First-principles data

Within r²SCAN+rVV10, TlCr₂F₇ (#12) is found to have an average volume per atom of 14.6 A^3/atom.